## C4H10N2O2 (Pnma, no. 62), biaxially strained by +0.8% in the (100) plane
r2SCAN+D4 results
effective mass of electrons: 2.28 m_e